DFT results

crystal	space group	method	remark	result
V5Ga	Cmmm	PET-OMat-S (machine-learned potential)	-	volume of the conventional unit cell 163.6 Å³; number of formula units Z 2; volume per atom 13.63 Å³
Bi2AlO5	Pmc2_1	r2SCAN+rVV10	-	unit-cell volume (Z = 4) 423.0 Å³
La6RhIr2Pt	R3	r2SCAN	-	volume of the unit cell (hexagonal axes) 911.7 Å³; number of atoms in the cell 30
thortveitite-type In2Ge2O7	-	SevenNet-l3i5+D3(BJ) (machine-learned potential)	-	cell volume 291.7 Å³; number of formula units Z 2
Pd3Sn	Fm-3m	PET-MAD-S 1.6 (machine-learned potential)	-	unit cell volume (16 atoms) 257.9 Å³
Ga4C3	R-3m	r2SCAN	-	volume of the conventional unit cell (hexagonal axes, Z = 3) 258.9 Å³
LaYSc2O6	P-6m2	PET-OMAD-S (machine-learned potential)	-	unit cell volume 283.4 Å³; number of atoms in the cell 20
NiCu	P-6m2	PBEsol	doubtful	volume of the conventional unit cell 107.8 Å³; number of formula units Z 5; volume per atom 10.78 Å³